Simulation summary

GGA-PBEsol run on Ba2IrPtSe6 [Fm-3m, cubic] finished: unit-cell volume = 996.1 Å³, number of formula units Z = 4, volume per atom = 24.90 Å³
PET-OMat-S (machine-learned potential) run on Ti2MnPt2CoAl2 [C2] (remark: not the ground state) finished: unit-cell volume (Z = 6) = 668.9 Å³
r2SCAN+U run on Mn2SiO4 [Imma] finished: conventional cell volume = 602.6 Å³, number of formula units Z = 8, volume per atom = 10.76 Å³
r²SCAN run on Al5P2Sb3 [I-4m2, tetragonal] finished: volume of the conventional unit cell = 511.6 Å³, number of formula units Z = 2, volume per atom = 25.58 Å³
r²SCAN run on AgAu2RbSe2 [C2/m, monoclinic] finished: volume of the conventional unit cell = 361.2 Å³, number of atoms in the cell = 12
r²SCAN run on Tl2SrNpF8 [Pmmm] finished: unit cell volume = 214.9 Å³, number of formula units Z = 1
PET-MAD-S 1.6 (machine-learned potential) run on Ta4W3 [Fmmm, orthorhombic] finished: volume of the conventional unit cell = 477.7 Å³, number of atoms in the cell = 28, volume per atom = 17.06 Å³
r²SCAN run on As12TcW5 [P-1, triclinic] finished: unit cell volume = 609.8 Å³, number of formula units Z = 2
AM05 run on Ga4MgV2 [I4/mmm, tetragonal] finished: unit cell volume (Z = 2) = 212.5 Å³
r²SCAN run on Ni2PdCu5 [C2/m] finished: unit cell volume = 186.1 Å³, number of atoms in the cell = 16
r²SCAN run on Al4BiP2Sb [P-4m2, tetragonal] finished: cell volume (Z = 1) = 201.5 Å³, volume per atom = 25.19 Å³
PBE+U run on CuNa3O8V3 [P-1, triclinic] finished: conventional cell volume = 171.8 Å³, number of formula units Z = 1, volume per atom = 11.45 Å³
SCAN+rVV10 run on Ge2Si5Sn [Pmm2, orthorhombic] finished: unit-cell volume = 176.5 Å³, number of formula units Z = 1
r2SCANh run on GeAs [C2/c] finished: volume of the conventional unit cell = 1692 Å³, number of atoms in the cell = 64
GGA-PBEsol run on TaTi2W3 [P4/mmm, tetragonal] finished: conventional cell volume (6 atoms) = 95.23 Å³
r2SCAN+U run on BaNiO2 [P6/mmm, hexagonal] finished: conventional cell volume (Z = 6) = 372.5 Å³, volume per atom = 15.52 Å³
r2SCAN+rVV10 run on N4NaTaW [Pmn21, orthorhombic] finished: cell volume V = 201.7 Å³, number of atoms in the cell = 14, volume per atom = 14.41 Å³
r²SCAN run on K2Li2O4Pd [C2/m, monoclinic] finished: unit cell volume (18 atoms) = 214.7 Å³
PET-OMAD-S (machine-learned potential) run on ZrRuNiSi2 [I-4m2] finished: unit cell volume (10 atoms) = 143.0 Å³
r²SCAN run on PbVW4 [P4/nmm, tetragonal] finished: volume of the unit cell = 215.8 Å³, number of formula units Z = 2
optB88-vdW run on BrIn [Pm-3m, cubic] finished: cell volume V (Z = 1) = 63.62 Å³
HSE run on Ni4O8SiSn [F-43m, cubic] finished: unit cell volume = 573.3 Å³, number of formula units Z = 4, volume per atom = 10.24 Å³
PET-OMat-S (machine-learned potential) run on Co3CuNi4 [P2/m, monoclinic] finished: volume of the conventional unit cell (8 atoms) = 87.43 Å³
GFN1-xTB (tight binding) run on TiC [P6/mmm] finished: cell volume V (6 atoms) = 62.09 Å³
GGA-PBEsol run on CdSe3TeZn3 [R3m, rhombohedral] finished: unit cell volume (hexagonal axes) = 601.8 Å³, number of formula units Z = 3, volume per atom = 25.08 Å³
r²SCAN run on Ag3Zr3S8 [R-3m] finished: cell volume V (hexagonal axes, Z = 3) = 937.4 Å³
HSE run on NaO4RbSe [I-4, tetragonal] finished: conventional cell volume (Z = 2) = 310.3 Å³
DFT-LDA run on AlGa2N3 [P-3m1] finished: unit-cell volume (Z = 2) = 182.1 Å³, volume per atom = 15.17 Å³
MS0 run on BaAuIn3 [I4mm] finished: unit cell volume (10 atoms) = 273.9 Å³, volume per atom = 27.39 Å³
MACE-MPA-0+D3(BJ) (machine-learned potential) run on chalcopyrite MgN2Si [I-42d, tetragonal] finished: volume of the conventional unit cell (Z = 4) = 168.6 Å³
rigid-ion Morse (force field) run on O4SiZr [P63mc, hexagonal] finished: volume of the unit cell (12 atoms) = 292.5 Å³
GGA-PBEsol run on ErTaSi [P4/nmm] finished: cell volume V (6 atoms) = 118.1 Å³